{"compound": "trimagnesium dinitride", "space_group": "Ia-3", "system": "N-site P, site 8a at 0 0 0", "method": "r2SCAN with HSE06 band edges", "double donor level (2+/+) above Ev [eV]": 0.29, "double donor level (2+/+) below Ec [eV]": 2.47, "donor level (+/0) above Ev [eV]": 0.71, "donor level (+/0) below Ec [eV]": 2.05}